We ran r²SCAN+rVV10 on K$_{3}$Sm$_{2}$ErS$_{6}$ (space group C2/m) and found that its average Bader volume of K is 20.7 Å3, its average Bader volume of Sm is 17.8 Å3, its average Bader volume of Er is 15.0 Å3 and its average Bader volume of S is 33.3 Å3.
When Y2N (space group P-3m1) is calculated with r²SCAN+rVV10, the E$_{exf}$ is 147.5 meV/Å², the energy per atom required to isolate a layer from the bulk is 524 meV per atom, the single-layer electronic density of states at the Fermi energy is 0.66 per eV per atom, the work function of the layer is 3.78 eV and the net moment μ$_{net}$ of the free-standing layer is 2.62 μB per formula unit.
We ran r²SCAN on Cu2CdGeSeS3 (space group Cm) (at 300 K) and found that its lattice contribution to the thermal conductivity is 4.2 W/(m·K), its monoisotopic lattice thermal conductivity is 4.2 W/(m·K), its lattice thermal conductivity at a crystallite size of 100 nm is 1.9 W/(m·K), its lattice thermal diffusivity is 2.3 mm²/s, its heat capacity at constant volume (C$_{v}$) is 1.86 MJ/(m³ K) and its specific-heat-weighted anharmonic phonon linewidth in percent of frequency is 2.8.
We ran r²SCAN+rVV10 on C$_{8}$H$_{10}$Br$_{3}$NO$_{8}$Pb (space group P-1) and found that its m$_{e}$* at 12° from [1−10] is 0.83 m_e, its m$_{e}$* at 7° from [101] is 4.2 m_e and its m$_{e}$* at 13° from [11−1] is 17 m_e.
When a Pm-3n Mo$_{3}$Si (111)/P6$_{3}$/mmc InGaO$_{3}$ (0001) junction is calculated with r²SCAN+rVV10, the minimum distance across the interface d$_{min}$ is 1.95 Å and the interface dipole potential is -0.71 eV.
When ZnLi$_{7}$ (space group Fm-3m) is calculated with SevenNet-0 (machine-learned potential), the lowest q = 0 optical phonon frequency ν$_{opt}$ (minus sign if imaginary) is 92.53 1/cm.
When Cs$_{3}$CuBr$_{5}$ (space group Ibam) is calculated with r²SCAN+rVV10, the N$_{V}$ (300 K) is 9.2e+19 cm⁻³, the valence-band separation E$_{v1}$ − E$_{v2}$ within the VBM spin channel is 0.00 eV and the E$_{VBM}$ − E$_{VBM}$(opposite spin) is 0.12 eV.
We ran PBEsol on CdHgS2 (space group Pmc21) and found that its ΔH$_{f}$ is -0.42 eV/atom.
We ran r²SCAN on VMn3Co4 (space group I4/mmm) and found that its interband ε$_{2}$ averaged over 800–2500 nm is 45.
We ran r²SCAN on Y$_{3}$Mg$_{2}$Ir$_{2}$PtZn (space group Amm2) and found that its electronic density of states at the Fermi level N(E$_{F}$) is 0.60 per eV per atom.
When Sr$_{3}$Ag$_{4}$Sn$_{4}$ (space group Immm) is calculated with r²SCAN, the ρλ along the worst axis is 29.6 ×10⁻¹⁶ Ω m².
We ran PBEsol on V3Al (space group P4/mmm) (-2.4% biaxial strain in the (100) plane) and found that its lowest q = 0 optical phonon frequency ν$_{opt}$ (minus sign if imaginary) is 182.7 1/cm.
When WCu$_{7}$ (space group Fm-3m) (at the lattice parameters of WRh$_{7}$) is calculated with mBEEF, the calculated band-gap energy is 0.00 eV.
When a Li-on-Sr substitution in B1 strontium monoxide is calculated with r²SCAN with HSE06 band edges (remark: further charges may be stable), the full width at half maximum of the emission band at 300 K for electron capture at charge 0 is 0.55 eV.
We ran r²SCAN on Ba$_{3}$CaMg$_{8}$ (space group R3m) and found that its ΔH$_{f}$ is -0.09 eV/atom.
We ran r²SCAN on TiCu$_{4}$In (space group F-43m) and found that its mean atomic volume is 13.8 A^3/atom.